Calculated properties

GW (G0W0 from HSE06) run on Ag₂CuSbS₄ in I-42m, no. 121 finished: QP renormalization factor Z_VBM = 0.73, Z_CBM = 0.76
r²SCAN+rVV10 run on Nb₃Au(100) [Pm-3n] on an Y₂C₃(100) [I-43d] substrate finished: ideal work of separation = 2.79 J m-2, d_min (film–substrate) = 2.06 Å, work function difference (Nb₃Au minus Y₂C₃) = 0.15 eV
r²SCAN run on PtSi₂ in Pnnm, no. 58 finished: absorption cross section per particle volume (C_abs/V) for a small sphere immersed in water, 400 to 700 nm = 5.9 μm²/μm³, absorption cross section per particle volume (C_abs/V) for a small sphere immersed in water, 700 to 1350 nm = 8.2 μm²/μm³
r²SCAN+SOC run on BaPd2P4 in I4/mmm, holes (remark: The undoped crystal's own electrons and holes change the coefficient by 10 μV/K or more up to 10²¹ per cm³ at 300 K, up to 10²¹ at 600 K and up to 10²¹ at 900 K, and the second set's often at heavier doping and lower temperature too. Those values hang on the overlap, and on giving electrons and holes the same relaxation time. r2SCAN can close a real gap. HSE06 gives these bands no gap) finished: maximum PF/τ at 300 K = 8.7 ×10¹⁰ W/(m K² s), maximum PF/τ at 600 K = 20 ×10¹⁰ W/(m K² s), maximum PF/τ at 900 K = 26 ×10¹⁰ W/(m K² s)
r²SCAN+rVV10 and r²SCAN run on KCu2TaSe4 in Ama2 finished: frequency of the most intense IR-active phonon = 290 1/cm, absolute infrared intensity of the most intense band = 83.9 km/mol, ΣI_IR = 485 km/mol, ωLO,max = 297 1/cm
HSE run on Na₃B₅O₈S in P2₁/c, no. 14 finished: calculated VBM–CBM gap = 5.21 eV
PET-OMat-S (machine-learned potential) run on Au2CuAlTe4 in Fmm2 finished: cell volume per atom = 29.3 Å^3/atom
r²SCAN run on Zr2TiPd4As4 in Pm finished: dNN(Pd–As) = 2.47 Å, dNN(Zr–As) = 2.65 Å, dNN(Ti–As) = 2.70 Å